Computed values

formula, space group, functional, heat of formation [eV/atom], experiment
β-cryolite (Na3AlF6), Immm, r²SCAN, -3.33, "Na3AlF6 (P21/c): formation enthalpy -3305.4 kJ/mol, or -3.4258 eV/atom (298 K)"